Computed values

| Compound | Space group | Method | Magnetization [T] | Fermi-level spin polarization [%] |
|---|---|---|---|---|
| strontium yttrium manganese oxide (Sr₂YMn₂O₇) | P2₁/m | r2SCAN+U | 0.56 | 100 |